DFT results

When amorphous As27Te73 is calculated with r2SCAN+rVV10 (remark: a learned potential made the glass), the mean Born charge of As is 1.12 e and the mean Born charge of Te is -0.41 e.
We ran r2SCAN+rVV10 on amorphous B64Si19Al17 oxynitride with 5% N (remark: a learned potential made the glass) and found that its mean Born charge of Al is 2.74 e, its mean Born charge of B is 2.19 e, its mean Born charge of N is -1.84 e, its mean Born charge of O is -1.58 e and its mean Born charge of Si is 3.21 e.
We ran r2SCAN+rVV10 on (B₂O₃)₀.₆₈(Na₂O)₀.₁₇(P₂O₅)₀.₁₅ glass (remark: a learned potential made the glass) and found that its mean Born charge of B is 2.32 e, its mean Born charge of Na is 1.10 e, its mean Born charge of O is -1.54 e and its mean Born charge of P is 3.36 e.
When amorphous As41Se59 is calculated with r2SCAN+rVV10 (remark: a learned potential made the glass), the mean Born charge of As is 1.69 e and the mean Born charge of Se is -1.18 e.
When (Al₂O₃)₀.₅₀₅(Lu₂O₃)₀.₂₉₇(TiO₂)₀.₁₉₈ glass is calculated with r2SCAN+rVV10 (remark: a learned potential made the glass), the mean Born charge of Al is 2.81 e, the mean Born charge of Lu is 3.57 e, the mean Born charge of O is -2.08 e and the mean Born charge of Ti is 4.27 e.
We ran r2SCAN+rVV10 on (In₂O₃)₀.₄₀₈(GeO₂)₀.₃₂₄(MgO)₀.₂₆₈ glass (remark: a learned potential made the glass) and found that its mean Born charge of Ge is 3.41 e, its mean Born charge of In is 3.22 e, its mean Born charge of Mg is 2.11 e and its mean Born charge of O is -2.01 e.